aluminium orthoborate (AlBO3) (R-3c), temperature: 300 by Boltzmann equation in PET-OMat, on a structure that the potential relaxed and DFT didn't => direction-averaged lattice thermal conductivity at 300 K from the phonon BTE with a machine-learning interatomic potential 36.45 W m-1 K-1, BTE-calculated κ_latt in the direction of easiest heat flow at 300 K (ML interatomic potential) 36.72 W m-1 K-1, smallest eigenvalue of κ_lat (ML potential, phonon BTE, T = 300 K) 35.92 W m-1 K-1, lattice thermal conductivity anisotropy ratio κ_max/κ_min at 300 K (BTE, machine-learned potential) 1.02, direction-averaged LTC in the isotopically pure limit at 300 K (MLP-based phonon BTE) 36.96 W m-1 K-1, mean ratio of phonon linewidth to phonon frequency at 300 K from the Boltzmann equation with MLIP force constants 0.63 %
NaMoO2 (P63/mmc), temperature: 300 by Boltzmann equation in PET-OMat, on a structure that the potential relaxed and DFT didn't (remark: without scattering by spins) => direction-averaged lattice thermal conductivity at 300 K from the phonon BTE with a machine-learning interatomic potential 13.85 W m-1 K-1, BTE-calculated κ_latt in the direction of easiest heat flow at 300 K (ML interatomic potential) 19.30 W m-1 K-1, smallest eigenvalue of κ_lat (ML potential, phonon BTE, T = 300 K) 2.95 W m-1 K-1, lattice thermal conductivity anisotropy ratio κ_max/κ_min at 300 K (BTE, machine-learned potential) 6.54, direction-averaged LTC in the isotopically pure limit at 300 K (MLP-based phonon BTE) 14.52 W m-1 K-1, MLIP lattice thermal conductivity in the a direction at 300 K from the phonon BTE 19.30 W m-1 K-1
PbFCl-type barium bromide fluoride, temperature: 300, grain: 20 by Boltzmann equation in PET-MAD, on a structure that the potential relaxed and DFT didn't => direction-averaged lattice thermal conductivity at 300 K from the phonon BTE with a machine-learning interatomic potential 2.18 W m-1 K-1, BTE-calculated κ_latt in the direction of easiest heat flow at 300 K (ML interatomic potential) 2.50 W m-1 K-1, smallest eigenvalue of κ_lat (ML potential, phonon BTE, T = 300 K) 1.55 W m-1 K-1, lattice thermal conductivity anisotropy ratio κ_max/κ_min at 300 K (BTE, machine-learned potential) 1.61, direction-averaged LTC in the isotopically pure limit at 300 K (MLP-based phonon BTE) 2.19 W m-1 K-1, mean ratio of phonon linewidth to phonon frequency at 300 K from the Boltzmann equation with MLIP force constants 2.72 %
CsNaMo2O4 (R-3m), temperature: 300 by Boltzmann equation in PET-OMat, on a structure that the potential relaxed and DFT didn't => direction-averaged lattice thermal conductivity at 300 K from the phonon BTE with a machine-learning interatomic potential 5.70 W m-1 K-1, BTE-calculated κ_latt in the direction of easiest heat flow at 300 K (ML interatomic potential) 8.23 W m-1 K-1, smallest eigenvalue of κ_lat (ML potential, phonon BTE, T = 300 K) 0.63 W m-1 K-1, lattice thermal conductivity anisotropy ratio κ_max/κ_min at 300 K (BTE, machine-learned potential) 13.05, direction-averaged LTC in the isotopically pure limit at 300 K (MLP-based phonon BTE) 5.89 W m-1 K-1, mean ratio of phonon linewidth to phonon frequency at 300 K from the Boltzmann equation with MLIP force constants 3.48 %
HoNbO3 (Ima2), temperature: 300 by Boltzmann equation in PET-OMat, on a structure that the potential relaxed and DFT didn't => direction-averaged lattice thermal conductivity at 300 K from the phonon BTE with a machine-learning interatomic potential 16.79 W m-1 K-1, BTE-calculated κ_latt in the direction of easiest heat flow at 300 K (ML interatomic potential) 25.51 W m-1 K-1, smallest eigenvalue of κ_lat (ML potential, phonon BTE, T = 300 K) 5.10 W m-1 K-1, lattice thermal conductivity anisotropy ratio κ_max/κ_min at 300 K (BTE, machine-learned potential) 5.01, direction-averaged LTC in the isotopically pure limit at 300 K (MLP-based phonon BTE) 16.81 W m-1 K-1, mean ratio of phonon linewidth to phonon frequency at 300 K from the Boltzmann equation with MLIP force constants 0.84 %
FePt2SbO8 (Cmmm), temperature: 300 by Boltzmann equation in PET-OMat, on a structure that the potential relaxed and DFT didn't => direction-averaged lattice thermal conductivity at 300 K from the phonon BTE with a machine-learning interatomic potential 24.52 W m-1 K-1, BTE-calculated κ_latt in the direction of easiest heat flow at 300 K (ML interatomic potential) 40.80 W m-1 K-1, smallest eigenvalue of κ_lat (ML potential, phonon BTE, T = 300 K) 16.30 W m-1 K-1, lattice thermal conductivity anisotropy ratio κ_max/κ_min at 300 K (BTE, machine-learned potential) 2.50, direction-averaged LTC in the isotopically pure limit at 300 K (MLP-based phonon BTE) 24.72 W m-1 K-1, mean ratio of phonon linewidth to phonon frequency at 300 K from the Boltzmann equation with MLIP force constants 1.01 %
MgGeO3 (C2/c), temperature: 300 by Boltzmann equation in PET-MAD, on a structure that the potential relaxed and DFT didn't => direction-averaged lattice thermal conductivity at 300 K from the phonon BTE with a machine-learning interatomic potential 12.28 W m-1 K-1, BTE-calculated κ_latt in the direction of easiest heat flow at 300 K (ML interatomic potential) 17.64 W m-1 K-1, smallest eigenvalue of κ_lat (ML potential, phonon BTE, T = 300 K) 9.19 W m-1 K-1, lattice thermal conductivity anisotropy ratio κ_max/κ_min at 300 K (BTE, machine-learned potential) 1.92, direction-averaged LTC in the isotopically pure limit at 300 K (MLP-based phonon BTE) 12.62 W m-1 K-1, mean ratio of phonon linewidth to phonon frequency at 300 K from the Boltzmann equation with MLIP force constants 1.13 %
HgIn2Te4 (Pmn2_1), temperature: 300 by Boltzmann equation in PET-MAD, on a structure that the potential relaxed and DFT didn't => direction-averaged lattice thermal conductivity at 300 K from the phonon BTE with a machine-learning interatomic potential 1.60 W m-1 K-1, BTE-calculated κ_latt in the direction of easiest heat flow at 300 K (ML interatomic potential) 1.89 W m-1 K-1, smallest eigenvalue of κ_lat (ML potential, phonon BTE, T = 300 K) 1.17 W m-1 K-1, lattice thermal conductivity anisotropy ratio κ_max/κ_min at 300 K (BTE, machine-learned potential) 1.62, direction-averaged LTC in the isotopically pure limit at 300 K (MLP-based phonon BTE) 1.61 W m-1 K-1, mean ratio of phonon linewidth to phonon frequency at 300 K from the Boltzmann equation with MLIP force constants 1.46 %